Q: What does PBEsol+DMFT give for alpha-NiS (P63/mmc)?
A: The Sommerfeld coefficient γ is 4.000 mJ/(mol K²).
Measurements on it find a Sommerfeld coefficient of 7.12 mJ/(mol K²) (nickel arsenide structure, metallic phase stabilised by non-stoichiometry).

Q: What does r²SCAN give for CaLaPd5Ge2 (P4/mmm)?
A: The E_above_hull is 40 meV per atom, the cohesive energy E_c is 4.59 eV atom⁻¹, the D(E_F) is 0.40 per eV per atom, the unenhanced Sommerfeld coefficient γ is 8.46 mJ/(mol K²) and the theoretical density is 8.46 g cm⁻³.

Q: What does r²SCAN give for Sr5InSi2 (I4/mcm)?
A: The E_above_hull is 0.0 meV per atom, the cohesive energy E_c is 3.09 eV atom⁻¹, the D(E_F) is 0.37 per eV per atom, the unenhanced Sommerfeld coefficient γ is 6.88 mJ/(mol K²) and the theoretical density is 3.62 g cm⁻³.

Task: estimate the PBEsol+DMFT result for LuHfNi2Ga4 (Amm2).
Answer: Sommerfeld coefficient γ 4.736 mJ/(mol K²)